Within DFT-r2SCAN, the niobium cobalt arsenide NbCoAs [Pnma, orthorhombic] is found to have a Nb 4d PDOS at E$_F$ (states/eV/Nb atom) of 0.58, a Co 3d PDOS at E$_F$ (states/eV/Co atom) of 0.50, an As 4s PDOS at E$_F$ (states/eV/As atom) of 0.008 and an As 4p PDOS at E$_F$ (states/eV/As atom) of 0.064.
P-3m1 PdTe2(0001) on R-3 Ba2BiSbO6(0001) was studied in r2SCAN+rVV10 (remark: this method failed a lab check: work of separation), where its work of separation (WoS) equals 0.342 J m-2.